Al1 B1 P2 [P-4m2]; GGA-PBEsol; unit-cell volume: 62.71 Å³; number of formula units Z: 1
Ca1 Nb4 O14 Si2 Sr3 [P2_1]; SCAN; cell volume V: 637.0 Å³; number of formula units Z: 2
Ir5Co2SiGe3 [P3m1]; MACE-MPA-0 (machine-learned potential); volume of the unit cell: 160.8 Å³; number of atoms in the cell: 11
Br4 Cs2 Sr1 [I-42d]; r2SCAN+rVV10; unit cell volume (Z = 4): 1043 Å³; volume per atom: 37.25 Å³
Ga2AlAsSb2 [F222]; r²SCAN; conventional cell volume: 526.2 Å³; number of atoms in the cell: 24; volume per atom: 21.93 Å³
La2 Ni1 O6 Ti1 [P2_1/c]; r²SCAN; unit cell volume: 242.0 Å³; number of formula units Z: 2
Bi1 Cs1 Hg1 Te3 [Cmcm]; r2SCAN+rVV10; volume of the conventional unit cell (Z = 4): 894.0 Å³
Ba1 Bi1 Br1 O2 [I4mm]; r²SCAN; volume of the conventional unit cell (Z = 2): 228.5 Å³; volume per atom: 22.85 Å³
Cu7 Ni2 [P-31m]; GGA-PBEsol; unit cell volume: 99.41 Å³; number of atoms in the cell: 9
MgCdS2 [P3m1]; DFT-LDA; volume of the unit cell: 92.84 Å³; number of formula units Z: 1; volume per atom: 23.21 Å³
hexagonal BaBr2; r2SCAN+D3(BJ); unit-cell volume (9 atoms): 305.1 Å³
Gd1 Mn1 O4 [I4_1/amd]; r2SCAN+U; unit cell volume (24 atoms): 324.0 Å³
Pd2 Si1 Sn1 [P2_1/m]; r²SCAN; conventional cell volume: 138.8 Å³; number of atoms in the cell: 8; volume per atom: 17.35 Å³
double perovskite Ca3WO6; r2SCAN+U; unit cell volume: 257.0 Å³; number of formula units Z: 2
rosiaite-type NiSb2O6; GGA-PBEsol; unit cell volume: 101.8 Å³; number of atoms in the cell: 9; volume per atom: 11.32 Å³
In2 Te3 [P2_1/m]; r²SCAN; unit-cell volume: 358.5 Å³; number of atoms in the cell: 10
Cd2 Mg4 Se5 Te1 [P1]; GGA-PBEsol; conventional cell volume: 333.9 Å³; number of atoms in the cell: 12
laurite (RuS2); MACE-MPA-0 (machine-learned potential); cell volume (12 atoms): 183.9 Å³
Li6 Mg2 Se6 Sn1 [R-3]; r²SCAN; volume of the unit cell (hexagonal axes): 894.6 Å³; number of atoms in the cell: 45; volume per atom: 19.88 Å³
Ca4 N4 Zr1 [C2/c]; r2SCANh; unit cell volume (Z = 4): 595.8 Å³
Nb1 V2 [P6_3/mmc]; r²SCAN; cell volume: 180.8 Å³; number of atoms in the cell: 12
B1 Bi1 Pt3 [C2/m]; r²SCAN; unit cell volume (20 atoms): 327.2 Å³
B2 HoRh; r²SCAN; volume of the unit cell: 38.66 Å³; number of formula units Z: 1
SnO2 [P63mc]; CHGNet 0.3.0+D3(BJ) (machine-learned potential); conventional cell volume: 79.74 Å³; number of formula units Z: 2; volume per atom: 13.29 Å³
Mg2LaNbO6 [C2/m]; GGA-PBE; unit-cell volume: 274.6 Å³; number of atoms in the cell: 20; volume per atom: 13.73 Å³
Ti2GeC MAX phase [P6_3/mmc]; rev-vdW-DF2; unit-cell volume (Z = 2): 105.9 Å³
Br2 Cl2 Cs2 Eu1 [I4/mmm]; r2SCAN+rVV10; unit cell volume: 553.3 Å³; number of atoms in the cell: 14; volume per atom: 39.52 Å³
Ag1 Au1 Pt6 Zn4 [I4/mmm]; r²SCAN; unit cell volume (24 atoms): 356.4 Å³; volume per atom: 14.85 Å³
Hf1 Ti1 Zn1 [P4/nmm]; r²SCAN; unit cell volume: 107.6 Å³; number of atoms in the cell: 6
As1 Na1 O5 Tc1 [C2/c]; r²SCAN; unit-cell volume: 393.3 Å³; number of formula units Z: 4
Ga1 In1 Lu1 N5 Sc2 [Imm2]; r²SCAN; unit-cell volume: 233.8 Å³; number of formula units Z: 2; volume per atom: 11.69 Å³
Ba1 O6 Ra1 Ti2 [R3m]; r²SCAN; conventional cell volume (hexagonal axes): 403.8 Å³; number of formula units Z: 3